NbTiSi2 (Pmm2, orthorhombic)
functional: PET-OMat-S (machine-learned potential)
unit-cell volume (Z = 1): 61.86 Å³

molybdenum diarsenide (I4/mmm, tetragonal)
functional: rev-vdW-DF2
unit-cell volume (Z = 2): 99.35 Å³
volume per atom: 16.56 Å³